Simulation summary

formula & symmetry & system & method & remark & result \\
\hline
CoCr3Te8 & C2/m, No. 12 & - & r²SCAN+rVV10 & - & absolute local spin moment on Co including SOC 0.34 Bohr magnetons; absolute local spin moment on Cr including SOC 3.01 Bohr magnetons; absolute local spin moment on Te including SOC 0.13 Bohr magnetons \\
boron nitride & F-43m, No. 216 & Cl_i migration, zinc-blende, 1+ charge state & r²SCAN & - & three-dimensional migration energy 2.88 eV \\
CoNp3O12Rb2 & R-3m, No. 166 & - & r²SCAN & - & energy above hull (E_hull) 62 meV per atom; atomization energy per atom 5.51 eV atom⁻¹; volumetric mass density 6.36 g/cm³; E_form (SOC) -2.598 eV atom⁻¹ \\
bixbyite diindium trioxide & Ia-3, No. 206 & Sn_In–H_i center & r²SCAN & - & binding energy of the complex (positive means attraction) for (Sn_In-H_i)[2+] formed from Sn_In[+] + H_i[+] -0.32 eV \\
MgSnTe2 & R-3m & electrons & r²SCAN + SOC & The undoped crystal's own electrons and holes change the coefficient by 10 μV/K or more up to 10²⁰ per cm³ at 300 K, up to 10²⁰ at 600 K and up to 10²⁰ at 900 K, and the second set's often at heavier doping and lower temperature too. Those values hang on the overlap, and on giving electrons and holes the same relaxation time. r2SCAN can close a real gap. HSE06 gives these bands no gap & S (600 K, doping 1e+18 cm⁻³) -95 uV/K; S (600 K, doping 1e+19 cm⁻³) -106 uV/K; S (600 K, doping 1e+20 cm⁻³) -144 uV/K; S (600 K, doping 1e+21 cm⁻³) -65 uV/K \\
C4H8F4O2Te & C2/c, No. 15 & - & r²SCAN & - & r2SCAN-calculated gap in the absence of spin-orbit effects 4.25 eV \\
BaGeO5Ti & C2/c, No. 15 & - & r²SCAN & - & energy above hull (E_hull) 33 meV per atom; atomization energy per atom 5.90 eV atom⁻¹; volumetric mass density 5.15 g/cm³ \\
O6Rh2Sr & P-31m, No. 162 & (10-11) surface, 2 O termination above Rh & r²SCAN & - & local moment on the rhodium atoms nearest the surface 0.69 Bohr magnetons \\
Cu3GaLa3 & Cmcm, No. 63 & - & r²SCAN & - & mean Bader charge on lanthanum atoms 1.15 e; mean Bader charge on copper atoms -0.86 e; mean Bader charge on gallium atoms -0.86 e \\
GaNiPt2 & P4/mmm, No. 123 & [001]–[100] shear strain: +2.25% & MACE-MPA-0 (machine-learned potential) & - & E_strain 1.941 meV per atom; σ_shear 1.970 GPa \\
Co3Ni4Rh & C2/m, No. 12 & - & r²SCAN & - & d(log moment)/d(log volume) 0.65; B 222 GPa \\
Fe6Ge4Li & R-3m, No. 166 & - & r²SCAN & - & interband contribution to ε2 at 0.5 eV 59; interband contribution to ε2 at 0.75 eV 41; interband contribution to ε2 at 1 eV 36; interband contribution to ε2 at 1.25 eV 29; interband contribution to ε2 at 1.5 eV 27; interband contribution to ε2 at 2 eV 22 \\
H3O8PRb2Se & Pc, No. 7 & mobile holes (h⁺) & r²SCAN + SOC & The holes are so heavy that they may hop rather than move in bands, which the calculation assumes & S (600 K, doping 1e+18 cm⁻³) 790 uV/K; S (600 K, doping 1e+19 cm⁻³) 591 uV/K; S (600 K, doping 1e+20 cm⁻³) 393 uV/K; S (600 K, doping 1e+21 cm⁻³) 194 uV/K \\
VCo3 & Pm-3m & at 600 K & r²SCAN & - & cutoff frequency for 50% of the phonon heat transport 171 cm^-1; cutoff frequency for 90% of the phonon heat transport 224 cm^-1 \\
Cl6MgNpTl & P-31c, No. 163 & - & r²SCAN+U & - & energy above hull (E_hull) 55 meV per atom; volumetric mass density 3.97 g/cm³ \\
Cs2KLa3Te3Se3 & P1 & - & r²SCAN & doubtful & electron effective mass 0.64 mₑ \\
TlBi(SO4)2 & R-3 & - & r²SCAN shifted to the HSE06 gap & - & RI at 589 nm (polarization ⊥ c) 1.85; refractive index along the c axis at 589 nm 1.86 \\
CdS4Zn3 & P-43m, No. 215 & S_i & r²SCAN with HSE06 band edges & - & spectral width of the emission at room temperature (e⁻ capture, initial q = +1) 0.35 eV \\
Ag5Pt & P-62m, No. 189 & (10-10) surface, d_slab = 8.5 Å & HSE & doubtful: it includes the strain energy of another functional's geometry & surface energy σ 0.90 J m⁻² \\
CsGaSb4 & Pnma & (103) surface & r²SCAN+rVV10 & - & surface energy σ 0.55 J m⁻² \\
Co2Cu2Ni5 & C2/m, No. 12 & - & r²SCAN & - & Vzz(Co) -1.75 ×10²¹ V/m²; EFG asymmetry parameter η at the Co site 0.15; magnitude of the Co quadrupole coupling constant 17.7 MHz; highest ν_NQR(Co) 3.79 MHz; Vzz(Cu) -0.42 ×10²¹ V/m²; EFG asymmetry parameter η at the Cu site 0.89 \\
FeN2W & P63/mmc, No. 194 & - & r²SCAN & - & computed band gap including spin-orbit coupling 0.00 eV \\
Al8Rh & I4/mmm, No. 139 & - & r²SCAN & - & V/N 15.3 Å³ per atom \\
a-Hf0.53Lu0.47O1.77 & - & - & r²SCAN+rVV10 & a learned potential made the glass & gravimetric density 9.338 g/cm³; Young's modulus 135.692 GPa; average coordination number of the cations 6.273; avg. bond length 2.169 Å; formation energy per atom -3.760 eV atom⁻¹ \\